First-principles data

ordered CdS0.5Se0.25Te0.25 [R3m, No. 160] / r2SCAN / conventional cell volume (hexagonal axes, 24 atoms): 550.2 Å³
RbThTi2O6 [Pm-3m, No. 221] / r2SCAN / cell volume V: 488.4 Å³ / number of atoms in the cell: 40
Ge3SiO8 [Cmmm, No. 65] / rigid-ion Morse (force field) / volume of the conventional unit cell: 219.4 Å³ / number of formula units Z: 2
Li17Si12 [I-43m] / r2SCAN / unit cell volume (58 atoms): 867.7 Å³
Heusler TiPd2Sn [Fm-3m] / HSE06 / unit cell volume (Z = 4): 262.9 Å³ / volume per atom: 16.43 Å³
IrSn2 [Fm-3m, No. 225] / r2SCANh / conventional cell volume: 254.8 Å³ / number of formula units Z: 4
MnFeGe [P63/mmc, No. 194] / PBEsol / cell volume: 70.74 Å³ / number of atoms in the cell: 6
Ca2PCl [R-3m] / PET-OMAD-S (machine-learned potential) / unit-cell volume (hexagonal axes, Z = 3): 294.0 Å³ / volume per atom: 24.50 Å³
SrIrZn2 [R3m, No. 160] / PBEsol / unit cell volume (hexagonal axes, 12 atoms): 258.6 Å³
delta1-MoN / PET-OMAD-S (machine-learned potential) / unit cell volume: 19.79 Å³ / number of atoms in the cell: 2
CdCo2SiO6 [P-3m1, No. 164] / MACE-MPA-0 (machine-learned potential) (remark: doubtful: it relaxed to a cell whose proportions differ from the given one's by over 8%) / unit cell volume: 111.4 Å³ / number of formula units Z: 1
SnPb2Si [R3m] / r2SCAN / unit cell volume (hexagonal axes, 24 atoms): 821.7 Å³
InNaO [P4/mmm, No. 123] / PET-OMAD-S (machine-learned potential) / cell volume V (Z = 1): 50.14 Å³
WCoRh7 [Fmm2, No. 42] / r2SCAN / cell volume: 491.7 Å³ / number of formula units Z: 4
CoNi3Se2S2 [Cmm2] / PBEsol / cell volume: 267.6 Å³ / number of formula units Z: 2 / volume per atom: 16.72 Å³
Mg3Rh2Pt [Cmmm] / r2SCAN / volume of the conventional unit cell: 179.0 Å³ / number of atoms in the cell: 12
Au2AgSn [I-4m2] / r2SCAN / volume of the conventional unit cell (Z = 2): 151.4 Å³
Ti3Co2IrAl6 [Cmmm, No. 65] / PBEsol (remark: doubtful: it relaxed to a cell whose proportions differ from the given one's by over 8%) / cell volume (Z = 2): 334.4 Å³
tetragonal LiYF4 / r2SCAN+D3 / cell volume V (Z = 4): 282.5 Å³ / volume per atom: 11.77 Å³
RuRh [R-3m, No. 166] / RPBE / unit cell volume (hexagonal axes, 6 atoms): 85.05 Å³ / volume per atom: 14.18 Å³
CuV2O6 [P-1, No. 2] / HSE06 / cell volume V (9 atoms): 118.3 Å³ / volume per atom: 13.14 Å³
YAuS2 [R-3m, No. 166] / LAK / cell volume (hexagonal axes, 12 atoms): 329.5 Å³ / volume per atom: 27.46 Å³
CaHgSiS4 [Ama2, No. 40] / r2SCAN+rVV10 / conventional cell volume: 624.1 Å³ / number of formula units Z: 4
Cs3H2F [I4/mmm] / HSE06 / conventional cell volume (Z = 2): 367.8 Å³ / volume per atom: 30.65 Å³
Gd5NiPb3 [P63/mcm, No. 193] / r2SCAN / cell volume V: 499.7 Å³ / number of formula units Z: 2 / volume per atom: 27.76 Å³
CaAgI5Br [P1, No. 1] / PBEsol / conventional cell volume (8 atoms): 291.5 Å³
Ag2In3 [P-3m1, No. 164] / MACE-MPA-0 (machine-learned potential) / cell volume V: 118.8 Å³ / number of atoms in the cell: 5
NiWN2 [P63/mmc, No. 194] / r2SCAN / conventional cell volume (Z = 2): 76.24 Å³ / volume per atom: 9.530 Å³
diamond-cubic Ge [Fd-3m, No. 227] / PBE / unit cell volume: 191.1 Å³ / number of atoms in the cell: 8
Nb3Ir3SnGeSi2 [Pm] / PET-OMat-S (machine-learned potential) / volume of the conventional unit cell: 176.0 Å³ / number of formula units Z: 1
Cu3MoAs2 [P-4m2, No. 115] / HSE06 / cell volume (6 atoms): 88.56 Å³
HfTiSe3 [R-3, No. 148] / r2SCAN+rVV10 / unit cell volume (hexagonal axes): 645.3 Å³ / number of atoms in the cell: 30